First-principles data

| Crystal | Space group | Case | Method | Remark | Result | measured |
|---|---|---|---|---|---|---|
| RaBe2Si2O7 | Pmn2_1 | - | r2SCAN | - | principal EFG component V_zz at the Ra site -9.92 ×10²¹ V/m²; Ra quadrupolar asymmetry parameter η_Q 0.11; principal EFG component V_zz at the Be site -0.24 ×10²¹ V/m²; Be quadrupolar asymmetry parameter η_Q 0.55; magnitude of the Be quadrupole coupling constant 0.305 MHz; highest zero-field quadrupole resonance frequency of the Be nuclei 0.160 MHz | - |
| YbMgGa4 | P-6m2 | - | r2SCAN + spin-orbit coupling | The undoped crystal's own electrons and holes change the coefficient by 10 μV/K or more up to 10²¹ per cm³ at 300 K, up to 10²¹ at 600 K and up to 10²¹ at 900 K, and the second set's often at heavier doping and lower temperature too. Those values, of which some even have their sign reversed, hang on the overlap, and on giving electrons and holes the same relaxation time. r2SCAN can close a real gap. HSE06 gives these bands no gap | undoped thermopower S at 300 K with relaxation time inversely proportional to the DOS -40 μV/K; undoped thermopower S at 600 K with relaxation time inversely proportional to the DOS -74 μV/K; undoped thermopower S at 900 K with relaxation time inversely proportional to the DOS -83 μV/K | - |
| magnesium oxide | - | - | r2SCAN+U+rVV10 | - | density 3.62 g/cm3 | density 3.58 g/cm³ (magnesia) |
| Sr2Rh4IrSn3 | P-4m2 | - | r2SCAN | - | mean Bader atomic volume of strontium 18.3 Å³; mean Bader atomic volume of rhodium 22.2 Å³; mean Bader atomic volume of iridium 23.3 Å³; mean Bader atomic volume of tin 21.4 Å³ | - |
| RuCu3Al5 | I-4m2 | +2.4% [100] uniaxial strain, lateral dimensions fixed | r2SCAN | - | DOS within ~0.2 eV of E_F 0.461 states/eV per atom; total energy per atom referenced to zero strain 4.927 meV atom⁻¹; applied uniaxial stress (σ > 0 for tension) 4.368 GPa | - |
| Mg3CuSn | Pmma | - | r2SCAN | - | R at λ = 450 nm 78 %; R at λ = 550 nm 78 %; R at λ = 633 nm 77 %; R at λ = 650 nm 77 % | - |
| CuHgSeBr | Pmma | small hole polaron | r2SCAN+rVV10 | no self-trapped carrier was found | E_trap 0.00 eV | - |
| FeCoMn | Pnma | uniaxially strained by -1% along [010] | PBEsol | - | DOS within ~0.4 eV of E_F 1.196 states/eV per atom; total energy per atom referenced to zero strain 1.653 meV atom⁻¹; applied uniaxial stress (σ > 0 for tension) -5.721 GPa | - |
| NaPb2LaSe4 | P2/m | - | r2SCAN+rVV10 shifted to the HSE06 gap | - | calculated onset–gap separation (E_onset − E_gap) 0.61 eV; energy at which direct absorption first reaches 10 per micrometre 3.00 eV; direct contribution to the absorption coefficient at 589 nm 0.26 per μm; ideal solar cell efficiency for a 0.5 μm thick absorber with direct absorption only 12.7 % | - |
| amorphous Mg0.7B0.3O1.15 on monolayer WS2 | - | - | r2SCAN with hybrid band edges | a learned potential made the glass; this method failed its lab check | electron barrier from WS2 into Mg0.7B0.3O1.15 3.022 eV; hole barrier from WS2 into Mg0.7B0.3O1.15 1.932 eV | - |
| AgMn3(CO3)4 | R32 | - | r2SCAN+U | - | closest C–O contact distance 1.28 Å; closest Mn–O contact distance 2.07 Å; closest Ag–O contact distance 2.48 Å | - |
| (101)-oriented CeCu2Ge2 surface | I4/mmm | terminated by Cu over Ge and, on the other side, terminated by Ce over Cu | r2SCAN | - | γ_avg 1.48 J/m²; mean tensile surface stress τ (in-plane average) 0.7 N/m | - |
| KHoBeF6 | P2_1/m | temperature: 300 K | r2SCAN | - | lattice thermal conductivity along the a axis 1.2 W/m-K; phonon thermal conductivity along b 1.6 W/m-K; LTC along the c-axis 0.97 W/m-K | - |
| Ba3SrZn2W2O12 | R3m | La-for-Sr substitution | r2SCAN with HSE06 band edges | further charges may be stable | PL band width W(300 K) for hole capture by the 0 state 0.65 eV | - |
| AgTeSe3 | C2/m | electron transport | r2SCAN + spin-orbit coupling | The undoped crystal's own electrons and holes change the coefficient by 10 μV/K or more up to 10²⁰ per cm³ at 300 K, up to 10²⁰ at 600 K and up to 10²⁰ at 900 K, and the second set's often at heavier doping and lower temperature too. Those values hang on the overlap, and on giving electrons and holes the same relaxation time. r2SCAN can close a real gap. HSE06 gives these bands a gap of 0.16 eV | Seebeck coefficient S at T = 300 K and doping concentration 1e+18 cm⁻³ -17 μV/K; Seebeck coefficient S at T = 300 K and doping concentration 1e+19 cm⁻³ -24 μV/K; Seebeck coefficient S at T = 300 K and doping concentration 1e+20 cm⁻³ -68 μV/K; Seebeck coefficient S at T = 300 K and doping concentration 1e+21 cm⁻³ -20 μV/K | - |
| Si2C2H3Cl5 | P-1 | - | HSE06 | - | calculated electronic band gap 6.41 eV | - |
| CrRuFeAl | F-43m | - | PBEsol+DMFT | - | calculated electronic band gap 0.00 eV | - |
| ScTaSi2O8 | I-4m2 | - | r2SCAN | - | largest thickness-shear coupling k² 1.7 %; thin-film piezo coefficient e31f (max.) 0.58 C/m²; maximum piezoelectric energy-harvesting figure of merit (FOM) 2.9 GPa | - |
| Be2Si2N3Sb | C2 | - | r2SCAN | - | formation energy per atom -0.66 eV/atom | - |
| CsDyZnTe3 | Cmcm | lattice parameters and atomic positions from r2SCAN+rVV10 | DD-r2SCANH | 4f levels left out | calculated electronic band gap 2.52 eV | band gap 2.12 eV (orthorhombic, approximate) |
| Ni3Sb2 | Ibam | +2% biaxial strain in the (001) plane | r2SCAN | - | maximum first-shell bond length around nickel 3.178 Å; ε_⊥ (normal to the (001) plane) -1.573 % | - |
| NaAl2S3I | Cm | -2.25% biaxial strain parallel to (001) | r2SCAN | - | lowest optical-branch frequency at the BZ center (negative for an imaginary mode) 40.55 1/cm; mean electronic dielectric constant ε_∞ 3.760; long-wavelength refractive index n_∞ averaged over polarisation directions 1.939 | - |
| Sr4SbAsO | I4mm | Li-for-Sr substitution, Wyckoff site 4b, x = 0, y = 0.5, z = 0.16 | r2SCAN+rVV10 with HSE06 band edges | further charges may be stable | emission linewidth at 300 K for electron capture by the 0 charge state 0.34 eV | - |
| CoNi2 | I4/mmm | +1% biaxial strain in the (001) plane | mBEEF | - | net magnetic moment μ 1.07 Bohr magnetons per atom | - |